crystal & space group & theory & unit cell volume [Å³] & number of formula units Z \\
\hline
YMnO3 & P63cm & revTPSS & 372.0 & 6 \\